Computed values

* Zr$_{4}$AlGeC$_{2}$ in #187: DFT-r2SCAN ⟨ε$_{2}$^inter⟩ (800–2500 nm) 28
* CaNiAl4As2 in R-3m: DFT-r2SCAN atomic volume 18.9 Å³ per atom